We ran r²SCAN on In6 Pd2 Rh1 in P-3m1 and found that its cell volume V is 193.9 Å³ and its number of atoms in the cell is 9. We ran GGA-PBE on hexagonal WSi2 in P6222 and found that its volume of the conventional unit cell (Z = 3) is 122.0 Å³. We ran GGA-PBEsol on As1 Ga5 P4 in R3m and found that its unit-cell volume (hexagonal axes, 30 atoms) is 617.8 Å³ and its volume per atom is 20.59 Å³. When Au1 C2 Hf4 Si1 in Amm2 is calculated with PET-OMat-S (machine-learned potential), the volume of the conventional unit cell is 257.1 Å³ and the number of atoms in the cell is 16. When Ge4 Se1 Te3 in Pm-3m is calculated with r²SCAN+SOC, the unit cell volume is 204.6 Å³, the number of atoms in the cell is 8 and the volume per atom is 25.57 Å³. When Fe2 Ni1 O6 Tc1 in R32 is calculated with r²SCAN+U, the unit cell volume (hexagonal axes) is 619.2 Å³ and the number of atoms in the cell is 60. When As3 O6 Sb1 in P212121 is calculated with GGA-PBEsol, the unit cell volume (Z = 4) is 634.4 Å³. When Al12 Nb1 in Im-3 is calculated with GGA-PBEsol, the volume of the conventional unit cell is 441.2 Å³ and the number of formula units Z is 2. When Pd2AgHg in P4/mmm is calculated with MACE-MPA-0 (machine-learned potential), the cell volume (4 atoms) is 69.88 Å³ and the volume per atom is 17.47 Å³. When Cu1 In1 N1 O1 in Pmc21 is calculated with r²SCAN, the cell volume V is 107.6 Å³, the number of formula units Z is 2 and the volume per atom is 13.46 Å³. When kesterite Cu2ZnGeS4 in I-4 is calculated with r²SCAN, the unit cell volume (Z = 2) is 296.5 Å³ and the volume per atom is 18.53 Å³. When C3 Ta1 Ti2 in Immm is calculated with PET-OMat-S (machine-learned potential), the cell volume (Z = 2) is 126.7 Å³ and the volume per atom is 10.56 Å³. We ran GGA-PBE on Ag1 O4 Sr2 in I4/mmm and found that its conventional cell volume (14 atoms) is 209.3 Å³. When Cd1 Hf1 O3 in R-3 is calculated with r²SCAN, the volume of the unit cell (hexagonal axes, Z = 6) is 394.2 Å³ and the volume per atom is 13.14 Å³. We ran HSE12s on SrPb2 in P-3m1 and found that its unit cell volume is 105.4 Å³ and its number of formula units Z is 1. When Cd2 Se1 Te1 in P-4m2 is calculated with bond-order (force field), the unit cell volume is 122.5 Å³ and the number of formula units Z is 1. When C1 Mo2 in P-31m is calculated with HSE, the volume of the unit cell is 109.7 Å³, the number of formula units Z is 3 and the volume per atom is 12.19 Å³. We ran r²SCAN on tetragonal rutile SnO2 and found that its unit-cell volume (Z = 2) is 72.87 Å³. When hcp Co in P63/mmc is calculated with GGA-PBE, the unit-cell volume (2 atoms) is 21.65 Å³. We ran r²SCAN on Pb2 S1 Se5 Sn6 Te2 in Pm and found that its volume of the unit cell is 474.2 Å³, its number of formula units Z is 1 and its volume per atom is 29.64 Å³. We ran r²SCAN+D3(BJ)-ATM on Cs1 H2 Na1 Pd1 in I4mm and found that its unit cell volume is 218.5 Å³ and its number of formula units Z is 2. When O8 Sr1 V3 in C2/m is calculated with r²SCAN+U, the unit cell volume is 338.4 Å³ and the number of formula units Z is 2. We ran r²SCAN on Ca1 S4 Sc2 in Pnma and found that its cell volume (Z = 4) is 581.6 Å³. When Ce1 Cl2 Ge1 La1 in P3m1 is calculated with r²SCAN+rVV10, the cell volume is 143.8 Å³, the number of formula units Z is 1 and the volume per atom is 28.77 Å³.